Simulation summary

* Ti3Ni3Sb4 (titanium nickel antimonide) in I-43d, no. 220, element: Sb: a learned potential, harmonic, at constant volume, on a structure that the potential relaxed and DFT didn't constant-volume heat capacity CV at 298 K (MLIP, harmonic approximation) 234 J/(mol K)
* ZrPd2P2 (zirconium palladium phosphide) in P-3m1, no. 164: a learned potential, harmonic, at constant volume, on a structure that the potential relaxed and DFT didn't constant-volume heat capacity CV at 298 K (MLIP, harmonic approximation) 113.5 J/(mol K)